Crystal  Space group  Functional  Result
LaAg₂Al₄  Cmmm, #65  r2SCAN meta-GGA  average Bader volume per La atom 23.7 Å³; average Bader volume per Ag atom 27.1 Å³; average Bader volume per Al atom 15.6 Å³
BaMg₂IrGa  P4/mmm, #123  r2SCAN meta-GGA  average Bader volume per Ba atom 30.8 Å³; average Bader volume per Mg atom 10.0 Å³; average Bader volume per Ir atom 50.4 Å³; average Bader volume per Ga atom 24.6 Å³